[r2SCAN] HfPd12Sn3 (P4/mmm): shear modulus G = 68.5 GPa, Young's modulus E = 181 GPa, Poisson's ratio = 0.32, theoretical density = 11.8 g/cc, bulk modulus (K) = 172 GPa, elastic anisotropy index Aᵁ = 0.26
[r2SCAN+U] F6Ni2Zn (P42/mnm, #136): shear modulus G = 41.5 GPa, Young's modulus E = 112 GPa, Poisson's ratio = 0.35, theoretical density = 4.85 g/cc, bulk modulus (K) = 121 GPa, elastic anisotropy index Aᵁ = 2.3
[r2SCAN] AgB2O4 (I-42d): shear modulus G = 92.1 GPa, Young's modulus E = 234 GPa, Poisson's ratio = 0.27, theoretical density = 4.66 g/cc, bulk modulus (K) = 170 GPa, elastic anisotropy index Aᵁ = 0.24
[r2SCAN] Ni5Zn2Si (I4/mmm): shear modulus G = 74.9 GPa, Young's modulus E = 199 GPa, Poisson's ratio = 0.33, theoretical density = 8.52 g/cc, bulk modulus (K) = 195 GPa, elastic anisotropy index Aᵁ = 2.0
[r2SCAN] AuGe4La2Pt (Amm2, #38): shear modulus G = 41.1 GPa, Young's modulus E = 108 GPa, Poisson's ratio = 0.32, theoretical density = 9.18 g/cc, bulk modulus (K) = 96.7 GPa, elastic anisotropy index Aᵁ = 0.13
[r2SCAN] Ag2F14MgZr2 (C2/m, #12): shear modulus G = 30.8 GPa, Young's modulus E = 81.5 GPa, Poisson's ratio = 0.32, theoretical density = 4.20 g/cc, bulk modulus (K) = 72.5 GPa, elastic anisotropy index Aᵁ = 5.5
[r2SCAN+rVV10] BF6InSr (P1, #1): shear modulus G = 6.4 GPa, Young's modulus E = 17.1 GPa, Poisson's ratio = 0.33, theoretical density = 3.60 g/cc, bulk modulus (K) = 15.5 GPa, elastic anisotropy index Aᵁ = 5.2
[r2SCAN+rVV10] MoN5Ra5 (C2/m, #12): shear modulus G = 15 GPa, Young's modulus E = 39 GPa
[r2SCAN] V3Cu2 (I4/mmm): shear modulus G = 69.0 GPa, Young's modulus E = 180 GPa, Poisson's ratio = 0.30, theoretical density = 7.28 g/cc, bulk modulus (K) = 154 GPa, elastic anisotropy index Aᵁ = 0.72
[r2SCAN] Al3OY6 (Cmc21, #36): shear modulus G = 28.6 GPa, Young's modulus E = 73.7 GPa, Poisson's ratio = 0.29, theoretical density = 4.09 g/cc, bulk modulus (K) = 58.1 GPa, elastic anisotropy index Aᵁ = 0.34
[r2SCAN+rVV10] ordered In0.5Ga0.5Se0.5S0.5 (P-3m1, #164): shear modulus G = 18.3 GPa, Young's modulus E = 46.1 GPa, Poisson's ratio = 0.26, theoretical density = 4.81 g/cc, bulk modulus (K) = 27.7 GPa, elastic anisotropy index Aᵁ = 2.2
[r2SCAN+rVV10] La5RuTe4 (I4/m): shear modulus G = 28.2 GPa, Young's modulus E = 71.9 GPa, Poisson's ratio = 0.27, theoretical density = 6.58 g/cc, bulk modulus (K) = 52.8 GPa, elastic anisotropy index Aᵁ = 1.3
[r2SCAN] La2N2S (C2/c, #15): shear modulus G = 54.6 GPa, Young's modulus E = 137 GPa, Poisson's ratio = 0.25, theoretical density = 5.86 g/cc, bulk modulus (K) = 90.4 GPa, elastic anisotropy index Aᵁ = 0.31
[r2SCAN+U] chromium(II) diphosphate (C2/c, #15): shear modulus G = 41 GPa, Young's modulus E = 107 GPa
[r2SCAN] Tm5H4F11 (P-3m1): shear modulus G = 42 GPa, Young's modulus E = 106 GPa
[r2SCAN] BaYCuS3 (Cmcm): shear modulus G = 31 GPa, Young's modulus E = 79 GPa
[r2SCAN] Rh6In2C (P4/mmm): shear modulus G = 81.2 GPa, Young's modulus E = 217 GPa, Poisson's ratio = 0.33, theoretical density = 11.1 g/cc, bulk modulus (K) = 216 GPa, elastic anisotropy index Aᵁ = 0.78
[r2SCAN+U] CoFe2MgMo2O8 (C2/m, #12): shear modulus G = 68 GPa, Young's modulus E = 182 GPa
[r2SCAN] As2MnRh (P-3m1, #164): shear modulus G = 47.3 GPa, Young's modulus E = 124 GPa, Poisson's ratio = 0.31, theoretical density = 7.49 g/cc, bulk modulus (K) = 108 GPa, elastic anisotropy index Aᵁ = 0.38
[r2SCAN+rVV10] Lu2CdSe4 (Fd-3m): shear modulus G = 20.3 GPa, Young's modulus E = 55.1 GPa, Poisson's ratio = 0.35, theoretical density = 6.80 g/cc, bulk modulus (K) = 63.3 GPa, elastic anisotropy index Aᵁ = 0.91; vs experiment: density 6.7 g/cm³ (spinel)
[r2SCAN] BaMnO6Rh (P312, #149): shear modulus G = 40.1 GPa, Young's modulus E = 106 GPa, Poisson's ratio = 0.33, theoretical density = 5.07 g/cc, bulk modulus (K) = 96.0 GPa, elastic anisotropy index Aᵁ = 1.1
[r2SCAN] B6Nb2Ti2V (Cmmm, #65): shear modulus G = 214 GPa, Young's modulus E = 502 GPa, Poisson's ratio = 0.17, theoretical density = 5.95 g/cc, bulk modulus (K) = 255 GPa, elastic anisotropy index Aᵁ = 0.08
[r2SCAN+rVV10] PtSb2Sr (Cmcm, #63): shear modulus G = 23.5 GPa, Young's modulus E = 63.6 GPa, Poisson's ratio = 0.35, theoretical density = 8.22 g/cc, bulk modulus (K) = 70.0 GPa, elastic anisotropy index Aᵁ = 0.26
[r2SCAN+U] double perovskite CoNbO6Sr2 (Fm-3m, #225): shear modulus G = 117 GPa, Young's modulus E = 290 GPa